Calculated properties

With PBEsol, we obtain for Al3 Co2 Cu4 Pt1 (No. 156) a volume of the conventional unit cell of 136.7 Å³, a number of formula units Z of 1 and a volume per atom of 13.67 Å³.
With PBEsol, we obtain for Ga5 Ge1 Sn2 (No. 156) a cell volume of 191.6 Å³ and a number of atoms in the cell of 8.
Calculations on Cu3 Y2 (No. 64) with r2SCAN yield a unit-cell volume (Z = 4) of 377.8 Å³.
With r2SCAN, we obtain for Li1 Na2 Sn1 (No. 166) a unit cell volume (hexagonal axes) of 611.8 Å³, a number of formula units Z of 6 and a volume per atom of 25.49 Å³.
With HSE06+D3, we obtain for CH4N2S (Pmc21) a cell volume of 349.6 Å³, a number of formula units Z of 4 and a volume per atom of 10.92 Å³.
Calculations on Al1 Mo1 O7 P1 (No. 14) with r2SCAN+rVV10 yield a unit cell volume of 480.0 Å³ and a number of formula units Z of 4.
Calculations on BaFe2O4 (barium monoferrite) (No. 189) with r2SCAN+U yield a unit cell volume (14 atoms) of 221.6 Å³ and a volume per atom of 15.83 Å³.
With r2SCAN+D4, we obtain for Cu2 Li2 Lu1 Te4 (No. 166) a unit cell volume (hexagonal axes) of 643.1 Å³ and a number of atoms in the cell of 27.